Simulation summary

We ran PBEsol on CrIrZn4 (space group C2/m) (remark: not the ground state) and found that its mean Cr-site bond distance (CN = 14) is 2.742 Å.